HSE06 with spin–orbit coupling gives holes in SrMgF4 (space group Cmcm) (remark: The holes are so heavy that they may hop rather than move in bands, which the calculation assumes) a maximum PF/τ at 300 K of 15 ×10¹⁰ W/(m K² s), a maximum PF/τ at 600 K of 22 ×10¹⁰ W/(m K² s) and a maximum PF/τ at 900 K of 24 ×10¹⁰ W/(m K² s).